crystal & symmetry & case & theory & remark & result \\
\hline
BaAu2SnTe4 & I222 & - & GAM & doubtful: it relaxed to a cell whose proportions differ from the given one's by over 8% & lowest zone-center optical phonon frequency (negative if imaginary) 21.46 cm-1 \\
La3YS4 & No. 65 & - & DFT (PBEsol) & - & lowest zone-center optical phonon frequency (negative if imaginary) 88.45 cm-1; λe-ph 0.403; electron mean free path (EMFP) at room temperature 7.253 nm \\
Ba2TaSnO6 & P4/mmm & - & r2SCAN meta-GGA & - & lowest zone-center optical phonon frequency (negative if imaginary) 64.17 cm-1 \\
InGa3P3As & No. 38 & -1% [001] uniaxial strain & r2SCAN meta-GGA & - & lowest zone-center optical phonon frequency (negative if imaginary) 62.03 cm-1 \\
ordered Ge0.1Sn0.9 & No. 160 & - & SevenNet-l3i5 (machine-learned potential) & - & lowest zone-center optical phonon frequency (negative if imaginary) 17.31 cm-1 \\
Ga2AlN3 & No. 119 & at 10 GPa & DFT (PBEsol) & - & lowest zone-center optical phonon frequency (negative if imaginary) 175.4 cm-1; directionally averaged lattice thermal conductivity κL at room temperature 149.0 W m-1 K-1; 300 K lattice thermal conductivity (LTC) transverse to the c axis 168.2 W m-1 K-1; direction-averaged lattice contribution to the thermal conductivity at room temperature with every element isotopically pure 165.9 W m-1 K-1 \\
Ba2LaRuO6 & No. 2 & at 16 GPa & DFT (PBEsol) & not the ground state; doubtful: the cells may differ in a second way, such as a distortion that only some of them made, so their differences needn't come from the stated change & lowest zone-center optical phonon frequency (negative if imaginary) 71.53 cm-1 \\
SrPdGa3 & No. 107 & - & HSE06 hybrid DFT & - & lowest zone-center optical phonon frequency (negative if imaginary) 78.36 cm-1 \\
CsZnAs & C2/m & at 1 GPa & r2SCAN meta-GGA & - & lowest zone-center optical phonon frequency (negative if imaginary) 37.52 cm-1; orientationally averaged electronic relative permittivity εr,∞ 6.469; directionally averaged long-wavelength refractive index 2.543 \\
Ag2ZnSnS4 & Pc & +0.75% biaxial strain in the (001) plane & r2SCAN meta-GGA & - & lowest zone-center optical phonon frequency (negative if imaginary) 34.92 cm-1 \\
CaYCuGa & No. 216 & - & HSEsol & - & lowest zone-center optical phonon frequency (negative if imaginary) 72.12 cm-1 \\
Rb4MgP2 & No. 166 & - & HISS & - & lowest zone-center optical phonon frequency (negative if imaginary) 39.07 cm-1 \\
LaPdAuZn & R3m & - & DFT (PBEsol) & - & lowest zone-center optical phonon frequency (negative if imaginary) 79.70 cm-1 \\
Hf2N2Se & No. 194 & biaxially strained by -0.75% in the (0001) plane & r2SCAN meta-GGA & - & lowest zone-center optical phonon frequency (negative if imaginary) 51.72 cm-1 \\
GaBPAs & R3m & +2.4% biaxial strain in the (0001) plane & DFT (PBEsol) & - & lowest zone-center optical phonon frequency (negative if imaginary) 97.43 cm-1 \\
GaAl2N3 & No. 186 & biaxially strained by +0.5% in the (0001) plane & DFT (PBEsol) & - & lowest zone-center optical phonon frequency (negative if imaginary) 88.31 cm-1; directionally averaged lattice thermal conductivity κL at room temperature 143.5 W m-1 K-1; 300 K lattice thermal conductivity (LTC) transverse to the c axis 173.1 W m-1 K-1; lattice thermal conductivity parallel to c (300 K) 84.33 W m-1 K-1; direction-averaged lattice contribution to the thermal conductivity at room temperature with every element isotopically pure 150.1 W m-1 K-1 \\